{"compound": "Sr3CrN3", "space_group": "P63/m, #176", "method": "r2SCAN", "hull distance [meV atom⁻¹]": 0.0, "E_coh per atom [eV/atom]": 4.30, "electronic DOS g(E_F) [per eV per atom]": 0.12, "unenhanced Sommerfeld coefficient γ [mJ/(mol K²)]": 2.03, "ρ_calc [g/cc]": 4.33}
{"compound": "HfRu2Ge", "space_group": "Fm-3m, #225", "method": "r2SCAN", "wavenumber of the lowest-lying optical phonon at the Brillouin zone centre (negative if imaginary) [1/cm]": 175.3, "mean coefficient of linear thermal expansion at T = 300 K [10⁻⁶/K]": 7.162, "overall Grueneisen parameter (T = 300 K)": 1.947, "heat capacity C_p at 300 K [J/(mol K)]": 95.04, "absolute entropy at 298.15 K [J/(mol K)]": 123.68}
{"compound": "LaPdSn2", "space_group": "Cmcm, #63", "method": "r2SCAN", "hull distance [meV atom⁻¹]": 0.0, "E_coh per atom [eV/atom]": 4.49, "electronic DOS g(E_F) [per eV per atom]": 0.42, "unenhanced Sommerfeld coefficient γ [mJ/(mol K²)]": 3.92, "ρ_calc [g/cc]": 7.90, "formation energy E_f calculated with spin–orbit coupling (SOC) [eV/atom]": -0.849}
{"compound": "TaNb4C5", "space_group": "Immm, #71", "method": "r2SCAN", "hull distance [meV atom⁻¹]": 12, "E_coh per atom [eV/atom]": 7.82, "electronic DOS g(E_F) [per eV per atom]": 0.35, "unenhanced Sommerfeld coefficient γ [mJ/(mol K²)]": 8.1, "ρ_calc [g/cc]": 9.06, "formation energy E_f calculated with spin–orbit coupling (SOC) [eV/atom]": -0.647}